Calculated properties

Q: What does r²SCAN give for Na$_{2}$PtSe$_{2}$ [Cmc2$_{1}$] (remark: without LO-TO splitting)?
A: The highest-frequency Γ mode without LO–TO splitting is 227 cm^-1.

Task: estimate the r²SCAN result for wurtzstannite Cu$_{2}$MnGeS$_{4}$ (at 300 K).
Answer: intragrain lattice thermal conductivity along a for a grain size of 100 nm 2.8 W/mK, lattice thermal conductivity κ$_{L}$ of an individual 100 nm crystallite along the b axis 2.3 W/mK and κ$_{L}$ along c in a single 100 nm grain 2.9 W/mK

Q: What does PET-OMat-S (machine-learned potential) give for LiBaGaP2 [C2/m] (remark: without LO-TO splitting)?
A: The highest-frequency Γ mode without LO–TO splitting is 446 cm^-1.

Q: What does r²SCAN give for Pb$_{2}$AlTaO$_{6}$ [R$\bar{3}$]?
A: The harmonic mean of the directional hole effective masses is 0.464 mₑ.

Q: What does r2SCAN+rVV10 with HSE06 band edges give for the R$\bar{3}$m AgInO$_{2}$(01$\bar{1}$2)/Fd$\bar{3}$m Si(110) interface?
A: The VBM of AgInO$_{2}$ relative to Si is -1.25 eV and the CBM of AgInO$_{2}$ relative to Si is -0.75 eV.

Q: What does HSE give for Ba$_{3}$GeTe$_{4}$ [P4/mmm]?
A: The computed E$_{g}$ (direct) is 1.669 eV and the median photon energy of the optical transitions is 3.583 eV.

Q: What does r2SCAN+rVV10 give for La$_{4}$BiSe$_{3}$ [Pmmm]?
A: The product of resistivity and electron mean free path along the least favourable axis is 29.3 ×10⁻¹⁶ Ω m².

Task: estimate the AM05 result for K$_{2}$CaCdSb$_{2}$ [P$\bar{4}$m2] (-1.2% uniaxial strain along [100]).
Answer: V/N 34.1 Å³/atom

Task: estimate the HSE06 + spin-orbit coupling result for chalcopyrite In$_{0.5}$Al$_{0.5}$As.
Answer: electrical conductivity per relaxation time σ/τ of the undoped material at 900 K 0.00023 ×10¹⁸ per Ω m s

Q: What does r²SCAN give for Nb3NiRu2 [Cmmm]?
A: The reflectance dip wavelength is 490 nm and the reflectivity at the dip is 56 %.

Q: What does r2SCAN+rVV10 give for BaCaBi$_{3}$ [Pnna]?
A: The V/N is 34.9 Å³/atom.

Task: estimate the r²SCAN result for Cr$_{5}$Si [Cmmm].
Answer: net magnetic moment μ 0.00 Bohr magnetons per atom